First-principles data

At the r2SCAN+rVV10 level, triclinic (CH$_{7}$N$_{4}$)(C$_{3}$H$_{2}$O$_{5}$N$_{5}$) (space group #2) shows a hole polaron level depth (ε$_{pol}$ − E$_{VBM}$) of 1.09 eV and a hole self-trapping energy of 0.481 eV.